First-principles data

Crystal & Symmetry & Case & Functional & Remark & Result \\
\hline
GaHfRu & P-62m & - & r²SCAN & - & average imaginary part of the interband relative permittivity (800–2500 nm) 19 \\
Au8CaZn4 & I4/mmm & - & r²SCAN & - & average imaginary part of the interband relative permittivity (800–2500 nm) 52 \\
CDy3Sn(110) & Pm-3m & - & r²SCAN & - & E_surf 1.34 J m⁻² \\
S5SbSc7 & Cmcm & - & r²SCAN & - & DOS at the Fermi level (SOC included) 0.64 per eV per atom \\
amorphous Al2O3–SiO2–B2O3 (48.4 mol% Al2O3, 36.1 mol% SiO2, 15.6 mol% B2O3) & - & - & r2SCAN+rVV10 & a learned potential made the glass & mass density 2.797 g cm⁻³; Young's modulus 118.859 GPa; average cation coordination number 4.242; avg. bond length 1.717 Å; ΔEf -3.002 eV/atom \\
BiC2ZnZr4 & P-6m2 & neutral vacancy on the carbon sublattice, 32-atom cell & HSE06 & - & density of states within about 0.4 eV of the Fermi energy 0.437 states/eV per atom \\
As3In5Se3 & Pmm2 & - & r2SCAN+rVV10 shifted to the HSE06 gap & - & computed onset–gap separation (E_onset − E_gap) 0.40 eV; absorption threshold for vertical transitions at α = 10 μm⁻¹ 2.47 eV; direct contribution to the absorption coefficient at 589 nm 7.5 per μm; photovoltaic efficiency limit of a 0.5 μm film from direct optical transitions 21.5 % \\
NaI(100) (Fm-3m)/Cu3AsS4(110) (Pmn2_1) & - & - & r2SCAN+rVV10 with HSE06 band edges & - & valence-band edge of NaI above that of Cu3AsS4 -0.981 eV; conduction-band edge of NaI above that of Cu3AsS4 2.52 eV \\
HfO12Sr4Zr3 & P-1 & - & r2SCAN shifted to the HSE06 gap & - & absorption threshold for vertical transitions at α = 1 μm⁻¹ 5.57 eV; computed onset–gap separation (E_onset − E_gap) 0.17 eV; absorption threshold for vertical transitions at α = 10 μm⁻¹ 5.89 eV; direct contribution to the absorption coefficient at 589 nm 0.00 per μm; photovoltaic efficiency limit of a 0.5 μm film from direct optical transitions 0.0 % \\
AcNRhSi & P4/nmm & - & r²SCAN & - & occupation n_3p per Si atom 2.2; barycentre of the filled part of the Si 3p band referenced to the Fermi energy -4.27 eV; occupation n_2p per N atom 4.0; barycentre of the filled part of the N 2p band referenced to the Fermi energy -3.67 eV \\
PdSiS4 & P2/m & - & HSE06+D3(BJ) & - & computed lowest direct bandgap 1.386 eV \\
cubic perovskite F3RbZn & Pm-3m & - & AFQMC & - & bulk modulus B0 86 GPa \\